Calculated properties

r2SCAN+D4 gives Cd6Se3STe2 (space group C2) a unit cell volume (Z = 2) of 717.1 Å³.

SCAN+rVV10 gives YMo2Si2C (space group #123) a unit cell volume of 92.44 Å³, a number of atoms in the cell of 6 and a volume per atom of 15.41 Å³.

PET-OMAD-S (machine-learned potential) predicts that Pb3Se4 (space group #12) has a unit cell volume of 413.9 Å³ and a number of formula units Z of 2.

r²SCAN predicts that Pt5GaSn (space group #123) has a unit cell volume of 117.8 Å³ and a number of atoms in the cell of 7.

r²SCAN predicts that RbTaTeO6 (space group #74) has a unit cell volume of 543.6 Å³ and a number of formula units Z of 4.

r²SCAN gives Sc2MgCo (space group #123) a unit cell volume of 79.08 Å³, a number of formula units Z of 1 and a volume per atom of 19.77 Å³.

CAM-B3LYP gives CdHg2BeTe4 (space group #82) a unit cell volume of 506.9 Å³ and a number of formula units Z of 2.

PBE gives TaNbC2 (space group #51) a unit cell volume of 89.67 Å³ and a number of atoms in the cell of 8.

PET-OMat-S (machine-learned potential) gives LuCuNCl (space group #156) a unit cell volume of 70.29 Å³, a number of atoms in the cell of 4 and a volume per atom of 17.57 Å³.

HSE06 predicts that rock salt gallium telluride (space group #225) has a unit cell volume (Z = 4) of 201.1 Å³.

PBEsol predicts that Ga3V3N8 (space group P-6) has a unit cell volume (Z = 1) of 179.8 Å³.

SevenNet-0 (machine-learned potential) gives Zn6SeS2Te3 (space group #157) a unit cell volume (12 atoms) of 304.5 Å³.

r2SCAN+U gives Li2CoMn3O8 (space group #166) a unit cell volume (hexagonal axes, 42 atoms) of 416.6 Å³.

r²SCAN gives Mg4IrPd3 (space group #123) a unit cell volume (Z = 1) of 123.2 Å³.

PBEsol predicts that HgSe (space group P42/mnm) has a unit cell volume of 243.4 Å³, a number of atoms in the cell of 8 and a volume per atom of 30.42 Å³.

MS1 predicts that CdSiP2 (space group I-42d) has a unit cell volume of 341.3 Å³, a number of atoms in the cell of 16 and a volume per atom of 21.33 Å³.

r2SCAN+rVV10 predicts that KAg2AmTe4 (space group I4mm) has a unit cell volume (Z = 2) of 456.6 Å³.

TPSS gives CsCl-type rhodium aluminide a unit cell volume (Z = 1) of 26.66 Å³.

r2SCAN+rVV10+SOC predicts that Nb2Zr2C3 (space group #160) has a unit cell volume (hexagonal axes, Z = 3) of 283.9 Å³.

r²SCAN predicts that Y3NiSn2 (space group Pnma) has a unit cell volume (24 atoms) of 611.5 Å³.

GAM predicts that L12 TiNi3 (space group Pm-3m) has a unit cell volume of 47.23 Å³ and a number of formula units Z of 1.

r²SCAN predicts that BaSr2S3 (space group #164) has a unit cell volume (6 atoms) of 176.2 Å³.

PET-OMAD-S (machine-learned potential) gives double perovskite Ba2YSbO6 (space group #225) a unit cell volume (Z = 4) of 594.8 Å³.

r2SCAN+rVV10 gives TlPbBr3 (space group #161) a unit cell volume (hexagonal axes, Z = 6) of 1116 Å³.